Formula & Symmetry & Method & Remark & Result \\
\hline
ScGa2AlN4 & P-42m & DFT (PBE) & - & volume of the conventional unit cell (8 atoms) 97.50 Å³; volume per atom 12.19 Å³ \\
FeSi-type ruthenium monosilicide & - & r²SCANh & - & cell volume V 103.0 Å³; number of atoms in the cell 8; volume per atom 12.88 Å³ \\
intermetallic Fe2CoIr6 & P-31m, No. 162 & hybrid DFT (HSE06) & doubtful & unit cell volume 122.3 Å³; number of formula units Z 1 \\
AgSeO2F & P21/m, No. 11 & DFT (PBEsol) & - & volume of the unit cell (Z = 2) 155.3 Å³ \\
hafnium tantalum carbide (HfTa2C3) & Immm, No. 71 & DFT (r2SCAN) & - & volume of the unit cell 138.0 Å³; number of atoms in the cell 12; volume per atom 11.50 Å³ \\
CaNb2O6 & Fm-3m & r²SCAN+rVV10 & - & volume of the conventional unit cell 484.9 Å³; number of atoms in the cell 36 \\
lithium palladium chloride (Li2PdCl6) & R-3, No. 148 & HSE06+D3 & - & volume of the conventional unit cell (hexagonal axes) 541.9 Å³; number of atoms in the cell 27 \\
intermetallic Hf4Zr2AlGa & Pmm2, No. 25 & DFT (LDA) & - & unit cell volume 156.0 Å³; number of atoms in the cell 8; volume per atom 19.50 Å³ \\
nickel cobalt silicide (NiCo2Si3) & P4/mmm, No. 123 & DFT (LDA) & - & unit cell volume 61.68 Å³; number of formula units Z 1 \\
palladium tin antimonide (Pd3Sn2Sb2) & Cm, No. 8 & DFT (PBEsol) & - & unit cell volume (Z = 2) 288.1 Å³ \\
indium aluminum arsenide (InAl3As4) & Pmm2, No. 25 & hybrid DFT (HSE06) & - & cell volume 193.4 Å³; number of formula units Z 1; volume per atom 24.17 Å³ \\
BaCdF4 & P4/mmm & PET-OMAD-S (machine-learned potential) & - & unit cell volume 96.12 Å³; number of formula units Z 1; volume per atom 16.02 Å³ \\